Simulation summary

We ran HISS on HfVZrCrN4 (space group Pmm2) and found that its unit cell volume is 84.74 Å³ and its number of atoms in the cell is 8.